Calculated properties

hexagonal NaPd<sub>3</sub>Si<sub>2</sub> [P6/mmm, hexagonal]
functional: r2SCAN
calculated density: 6.58 g/cm^3
ΔE vs. competing phases: 98 meV atom⁻¹
atomisation energy per atom: 4.32 eV per atom
electronic DOS g(E<sub>F</sub>): 0.44 per eV per atom
lab value: NaPd3Si2 (orthorhombic, Imm2): density = 6.68 g/cm³ (directly measured, not X-ray density)

antifluorite Li<sub>2</sub>O
functional: r2SCAN
calculated density: 2.08 g/cm^3
atomisation energy per atom: 3.98 eV per atom
lab value: density = 2.01 g/cm³ (288 to 293 K), cohesive energy = 279.7 kcal/mol

bowieite (Rh<sub>2</sub>S<sub>3</sub>), non-spin-polarized
functional: r2SCAN
calculated density: 6.37 g/cm^3
atomisation energy per atom: 4.57 eV per atom
lab value: Rh2S3 (Pbcn): density = 6.4 g/cm³ (298 K), cohesive energy = 4.61 eV per atom

orthorhombic MoCrAl<sub>4</sub> [F222, orthorhombic]
functional: r2SCAN
calculated density: 4.69 g/cm^3
ΔE vs. competing phases: 125 meV atom⁻¹
atomisation energy per atom: 4.10 eV per atom
electronic DOS g(E<sub>F</sub>): 0.31 per eV per atom

Au2S3 [Fdd2]
functional: r2SCAN+rVV10
calculated density: 6.38 g/cm^3
ΔE vs. competing phases: 231 meV atom⁻¹
atomisation energy per atom: 3.21 eV per atom
lab value: Au2S3 (amorphous): density = 8.75 g/cm³

La5CoSn [P4/mmm]
functional: r2SCAN
calculated density: 6.86 g/cm^3

LaBi2O4F [P4/mmm]
functional: r2SCAN
remark: elastically unstable
calculated density: 7.99 g/cm^3

a-AsSeS (atomic ratio As:Se:S = 7:73:20)
functional: r2SCAN+rVV10
remark: a learned potential made the glass
mass density (ρ): 3.816 g/cm^3
Young modulus: 11.445 GPa
⟨CN⟩: 2.067
mean nearest-neighbour bond distance: 2.314 Å
energy of formation: 0.082 eV per atom

Hf2V3Ga [P63/mmc]
functional: r2SCAN
calculated density: 9.58 g/cm^3
ΔE vs. competing phases: 12 meV atom⁻¹
electronic DOS g(E<sub>F</sub>): 0.91 per eV per atom

triclinic AlHfBO<sub>5</sub> [P-1, triclinic]
functional: r2SCAN
calculated density: 6.82 g/cm^3
atomisation energy per atom: 7.00 eV per atom

a-GeTeSe (atomic ratio Ge:Te:Se = 8:20:72)
functional: r2SCAN+rVV10
remark: a learned potential made the glass
mass density (ρ): 4.62 g/cm^3

Sn3NbN [Pm-3m]
functional: r2SCAN
calculated density: 7.978 g/cm^3
average distance from each atom to its closest neighbor: 2.482 Å
cell parameter a: 4.585 Å
average of the 2 shortest interatomic distances from the Sn site: 2.292 Å